{"formula": "monoclinic CrVS3", "sg": "P21/m", "case": "at T = 300 K", "xc": "r²SCAN", "median group velocity of heat-carrying phonons along the direction of lowest thermal conductivity [km/s]": 2.2, "median phonon scattering time for heat-carrying modes in the direction of poorest heat conduction [ps]": 26}
{"formula": "rhombohedral K4ZnP2", "sg": "R-3m", "xc": "r2SCAN+rVV10 shifted to the HSE06 gap", "calculated blueshift of the absorption onset from the bandgap [eV]": 0.78, "photon energy hν at the 10 per micron onset of direct absorption [eV]": 2.83, "absorption coefficient at 589 nm from direct transitions [per μm]": 0.22, "ideal solar conversion efficiency of a 0.5 micron thick PV cell without phonon-assisted absorption [%]": 11.3}
{"formula": "Pb2ZrTiO6(100) (I4mm) [perovskite (110)] deposited on TiPtGe(110) (F-43m), coincidence cell 2", "xc": "r2SCAN+rVV10", "interfacial work of separation [J/m2]": 2.49, "smallest cross-interface atomic separation [Å]": 1.84, "interface dipole [eV]": -0.402}
{"formula": "tetragonal Lu3Sb2Te3", "sg": "I4/mmm", "xc": "r2SCAN+rVV10", "volumetric mass density [g/cm³]": 8.39, "energy relative to competing phases [meV/atom]": 58, "E_coh per atom [eV atom⁻¹]": 4.58, "D(E_F) [per eV per atom]": 0.15}
{"formula": "Mg2HgO3", "sg": "I4/mmm", "xc": "PET-OMAD-S (machine-learned potential)", "cell volume per atom [Å^3/atom]": 11.4}
{"formula": "Ag3BiO3", "sg": "I41", "case": "interstitial Ag", "xc": "DD-RSH-CAM", "remark": "further charges may be stable", "(+/-) charge transition level above the VBM [eV]": 2.45, "(+/-) charge transition level below the CBM [eV]": 0.52}
{"formula": "orthorhombic Zr3NiO", "sg": "Cmcm", "xc": "r²SCAN", "SC transition temperature (mu star = 0.10) [K]": 4.1, "SC transition temperature (mu star = 0.16) [K]": 1.9}
{"formula": "orthorhombic CaAgTaS4", "sg": "Cmcm", "xc": "r2SCAN+rVV10", "principal component of the electric field gradient at the tantalum site [×10²¹ V/m²]": 5.56, "asymmetry parameter of the electric field gradient at Ta": 0.41, "magnitude of e²qQ/h at the Ta site [MHz]": 426, "position of the highest-frequency peak in the tantalum NQR spectrum [MHz]": 89.7}
{"formula": "Pd7Bi2SbAs2", "sg": "I4/mmm", "xc": "r²SCAN", "electronic DOS at the Fermi energy [per eV per atom]": 0.45}
{"formula": "hexagonal LaCu2Ga3", "sg": "P6/mmm", "xc": "r²SCAN", "electronic DOS at the Fermi energy [per eV per atom]": 0.29}
{"formula": "LaPd6B", "sg": "R-3m", "xc": "r²SCAN", "principal component of the electric field gradient at the lanthanum site [×10²¹ V/m²]": 10.5, "asymmetry parameter of the electric field gradient at La": 0.00, "magnitude of e²qQ/h at the La site [MHz]": 52.1, "position of the highest-frequency peak in the lanthanum NQR spectrum [MHz]": 11.2, "principal component of the electric field gradient at the palladium site [×10²¹ V/m²]": 6.26, "asymmetry parameter of the electric field gradient at Pd": 0.65}
{"formula": "cubic Cs3InF6", "sg": "Fm-3m", "xc": "GGA-PBEsol", "cell volume per atom [Å^3/atom]": 22.7}
{"formula": "monoclinic GeIrSe", "sg": "P21", "case": "Sb-on-Se substitution (Sb(Se)), site at 0.15 0.75 0.62, multiplicity 2, Wyckoff letter a", "xc": "r2SCAN with HSE06 band edges", "(0/-) charge transition level above the VBM [eV]": 0.01, "(0/-) charge transition level below the CBM [eV]": 1.34}
{"formula": "monoclinic Nb2MoO6", "sg": "P2/c", "xc": "r2SCAN+U", "electron effective mass [mₑ]": 2.10}
{"formula": "Cs2UO4", "sg": "I4/mmm", "xc": "r2SCAN + SOC", "ratio of a-axis electrical conductivity to relaxation time at 900 K without doping [×10¹⁸ per Ω m s]": 0.0010, "intrinsic σ/τ along c at 900 K [×10¹⁸ per Ω m s]": 0.00045}
{"formula": "Zr2FeGa3", "sg": "Cm", "xc": "r²SCAN", "magnetic moment per atom [Bohr magnetons per atom]": 0.00}